Calculated properties

Sr₂RhAg [P4/mmm, #123]
functional: PET-OMAD-S (machine-learned potential)
unit cell volume (4 atoms): 99.98 Å³

RbBaI₃ [Cmcm, #63]
functional: DFT (r2SCAN)
unit cell volume (Z = 4): 1008 Å³
volume per atom: 50.39 Å³

SrAuSi [P2₁3, #198]
functional: DFT (r2SCAN)
unit cell volume: 292.4 Å³
number of atoms in the cell: 12

L12 PtPd₃
functional: r2SCAN+SOC
unit cell volume (Z = 1): 60.13 Å³

K₃OsNb₂O₆(BO₃)₂ [Amm2, #38]
functional: DFT (r2SCAN)
unit cell volume (Z = 2): 514.4 Å³
volume per atom: 12.86 Å³

Zn2CdHgSe4 [P-42m]
functional: Stillinger-Weber (force field)
unit cell volume: 201.7 Å³
number of atoms in the cell: 8
volume per atom: 25.21 Å³

Si₃C [R3m, #160]
functional: PET-OMat-S (machine-learned potential)
unit cell volume (hexagonal axes, 12 atoms): 178.3 Å³

IrCuSnSb [P3m1, #156]
functional: DFT (r2SCAN)
unit cell volume (4 atoms): 77.40 Å³
volume per atom: 19.35 Å³

Y₂Ag₂Al₃ [C2/m, #12]
functional: PET-OMat-S (machine-learned potential)
unit cell volume (14 atoms): 290.2 Å³

Ca2MnGaO5 [Cc]
functional: PBE+U
unit cell volume (Z = 4): 456.8 Å³

ordered Sr₀.₅Ca₀.₅Si₀.₇₅Ge₀.₂₅N [Pm, #6]
functional: DFT-PBEsol
unit cell volume (12 atoms): 191.8 Å³

TiV₂NbO₈ [Cmmm, #65]
functional: DFT-PBEsol
unit cell volume (24 atoms): 249.8 Å³
volume per atom: 10.41 Å³

BaCa₂Zn₂Ga₂ [R3̄m, #166]
functional: DFT-PBEsol
unit cell volume (hexagonal axes): 545.0 Å³
number of atoms in the cell: 21
volume per atom: 25.95 Å³

ZrOSe [F4̄3m, #216]
functional: WC
unit cell volume: 208.5 Å³
number of atoms in the cell: 12

ordered CsRb₁.₅K₀.₅TaO₄ [R3, #146]
functional: PBE0
unit cell volume (hexagonal axes): 3499 Å³
number of atoms in the cell: 144

BaYO(BO₃) [Pnma, #62]
functional: DFT (r2SCAN)
unit cell volume: 411.0 Å³
number of atoms in the cell: 28